Computed values

CaRh3B2 (No. 191) by DFT (r2SCAN) → resistivity temperature coefficient α at room temperature 0.42 % per K, specific electrical resistance at 77 K 1.1 μΩ-cm, electrical resistivity ρ at room temperature of a 8 nm wire oriented along the most favourable of the three axes 24 μΩ-cm, 300 K current-weighted mean free path of conduction electrons 27 nm, τ_Drude (300 K) 36 fs, κ_el at room temperature from the Wiedemann–Franz relation 78 W m-1 K-1
Ca3Ni4Ga4 (No. 217) by DFT (r2SCAN) → resistivity temperature coefficient α at room temperature 0.36 % per K, specific electrical resistance at 77 K 5.4 μΩ-cm, 300 K current-weighted mean free path of conduction electrons 6.9 nm, τ_Drude (300 K) 16 fs, κ_el at room temperature from the Wiedemann–Franz relation 21 W m-1 K-1, ω_p 2.9 eV
Zr2TaNbGe2 (No. 71) by DFT (r2SCAN) → resistivity temperature coefficient α at room temperature 0.37 % per K, specific electrical resistance at 77 K 2.6 μΩ-cm, electrical resistivity ρ at room temperature of a 8 nm wire oriented along the most favourable of the three axes 35 μΩ-cm, 300 K current-weighted mean free path of conduction electrons 9.4 nm, τ_Drude (300 K) 15 fs, κ_el at room temperature from the Wiedemann–Franz relation 41 W m-1 K-1
HoRh (Pm-3m) by DFT (r2SCAN) → resistivity temperature coefficient α at room temperature 0.34 % per K, specific electrical resistance at 77 K 1.3 μΩ-cm, electrical resistivity ρ at room temperature of a 8 nm wire oriented along the most favourable of the three axes 19 μΩ-cm, 300 K current-weighted mean free path of conduction electrons 26 nm, τ_Drude (300 K) 37 fs, κ_el at room temperature from the Wiedemann–Franz relation 120 W m-1 K-1
antifluorite Ir2P by PBEsol+SOC → resistivity temperature coefficient α at room temperature 0.37 % per K, specific electrical resistance at 77 K 0.95 μΩ-cm, electrical resistivity ρ at room temperature of a 8 nm wire oriented along the most favourable of the three axes 17 μΩ-cm, 300 K current-weighted mean free path of conduction electrons 16 nm, τ_Drude (300 K) 15 fs, κ_el at room temperature from the Wiedemann–Franz relation 120 W m-1 K-1
YbZn2Sb2 (No. 164) by DFT (r2SCAN) → resistivity temperature coefficient α at room temperature 0.34 % per K, specific electrical resistance at 77 K 14 μΩ-cm, electrical resistivity ρ at room temperature of a 8 nm wire oriented along the most favourable of the three axes 120 μΩ-cm, 300 K current-weighted mean free path of conduction electrons 13 nm, τ_Drude (300 K) 27 fs, κ_el at room temperature from the Wiedemann–Franz relation 12 W m-1 K-1
BaNi2Si (No. 59) by DFT (r2SCAN) → resistivity temperature coefficient α at room temperature 0.37 % per K, specific electrical resistance at 77 K 2.9 μΩ-cm, electrical resistivity ρ at room temperature of a 8 nm wire oriented along the most favourable of the three axes 18 μΩ-cm, 300 K current-weighted mean free path of conduction electrons 11 nm, τ_Drude (300 K) 20 fs, κ_el at room temperature from the Wiedemann–Franz relation 40 W m-1 K-1
YNiBC (No. 129) by DFT (r2SCAN) → resistivity temperature coefficient α at room temperature 0.46 % per K, specific electrical resistance at 77 K 1.4 μΩ-cm, electrical resistivity ρ at room temperature of a 8 nm wire oriented along the most favourable of the three axes 43 μΩ-cm, 300 K current-weighted mean free path of conduction electrons 17 nm, τ_Drude (300 K) 25 fs, κ_el at room temperature from the Wiedemann–Franz relation 43 W m-1 K-1